HSE06 + SOC predicts that electrons in tetragonal CaBaSi (P4/nmm) has a Seebeck coefficient S at T = 600 K and doping concentration 1e+18 cm⁻³ of -356 μV/K, a Seebeck coefficient S at T = 600 K and doping concentration 1e+19 cm⁻³ of -236 μV/K and a Seebeck coefficient S at T = 600 K and doping concentration 1e+20 cm⁻³ of -93 μV/K.
r²SCAN + SOC predicts that electrons in hexagonal TlK (P6₃/mmc) (remark: The undoped crystal's own electrons and holes change the coefficient by 10 μV/K or more up to 10¹⁹ per cm³ at 300 K, up to 10²⁰ at 600 K and up to 10²⁰ at 900 K, and the second set's often at heavier doping and lower temperature too. Those values, of which some even have their sign reversed, hang on the overlap, and on giving electrons and holes the same relaxation time. r2SCAN can close a real gap) has a Seebeck coefficient S at T = 600 K and doping concentration 1e+18 cm⁻³ of 9 μV/K, a Seebeck coefficient S at T = 600 K and doping concentration 1e+20 cm⁻³ of -89 μV/K and a Seebeck coefficient S at T = 600 K and doping concentration 1e+21 cm⁻³ of -102 μV/K.
r²SCAN + SOC gives holes in orthorhombic Ni₃K₂S₄ (Fddd) (remark: The undoped crystal's own electrons and holes change the coefficient by 10 μV/K or more up to 10¹⁸ per cm³ at 600 K and up to 10¹⁹ at 900 K, and the second set's often at heavier doping and lower temperature too. Those values, of which some even have their sign reversed, hang on the gap, and on giving electrons and holes the same relaxation time. r2SCAN usually makes a gap too narrow. HSE06 gives these bands a gap of 2.20 eV) a Seebeck coefficient S at T = 600 K and doping concentration 1e+18 cm⁻³ of 726 μV/K, a Seebeck coefficient S at T = 600 K and doping concentration 1e+19 cm⁻³ of 550 μV/K, a Seebeck coefficient S at T = 600 K and doping concentration 1e+20 cm⁻³ of 352 μV/K and a Seebeck coefficient S at T = 600 K and doping concentration 1e+21 cm⁻³ of 153 μV/K.
HSE06 + SOC predicts that holes in ScAlO3 (P21/m) has a Seebeck coefficient S at T = 600 K and doping concentration 1e+18 cm⁻³ of 828 μV/K, a Seebeck coefficient S at T = 600 K and doping concentration 1e+19 cm⁻³ of 630 μV/K, a Seebeck coefficient S at T = 600 K and doping concentration 1e+20 cm⁻³ of 432 μV/K and a Seebeck coefficient S at T = 600 K and doping concentration 1e+21 cm⁻³ of 236 μV/K.
HSE06 + SOC gives holes in monoclinic Li₄SeO₅ (C2/c) a Seebeck coefficient S at T = 600 K and doping concentration 1e+18 cm⁻³ of 780 μV/K, a Seebeck coefficient S at T = 600 K and doping concentration 1e+19 cm⁻³ of 582 μV/K, a Seebeck coefficient S at T = 600 K and doping concentration 1e+20 cm⁻³ of 385 μV/K and a Seebeck coefficient S at T = 600 K and doping concentration 1e+21 cm⁻³ of 197 μV/K.
r²SCAN + SOC gives electrons in trigonal ZnMgCaF₆ (P3̄1c) a Seebeck coefficient S at T = 600 K and doping concentration 1e+18 cm⁻³ of -508 μV/K, a Seebeck coefficient S at T = 600 K and doping concentration 1e+19 cm⁻³ of -312 μV/K and a Seebeck coefficient S at T = 600 K and doping concentration 1e+20 cm⁻³ of -137 μV/K.
r²SCAN + SOC predicts that electrons in pseudobrookite-type TiGa₂O₅ has a Seebeck coefficient S at T = 600 K and doping concentration 1e+18 cm⁻³ of -670 μV/K, a Seebeck coefficient S at T = 600 K and doping concentration 1e+19 cm⁻³ of -472 μV/K, a Seebeck coefficient S at T = 600 K and doping concentration 1e+20 cm⁻³ of -280 μV/K and a Seebeck coefficient S at T = 600 K and doping concentration 1e+21 cm⁻³ of -128 μV/K.
HSE06 + SOC predicts that electrons in Li2Nb4O11 (C2/m) has a Seebeck coefficient S at T = 600 K and doping concentration 1e+18 cm⁻³ of -670 μV/K, a Seebeck coefficient S at T = 600 K and doping concentration 1e+19 cm⁻³ of -472 μV/K, a Seebeck coefficient S at T = 600 K and doping concentration 1e+20 cm⁻³ of -274 μV/K and a Seebeck coefficient S at T = 600 K and doping concentration 1e+21 cm⁻³ of -82 μV/K.